compound & space group & functional & V/N [Å^3/atom] \\
\hline
Cu3NbO4 & Cmmm & r²SCAN+rVV10 & 13.8 \\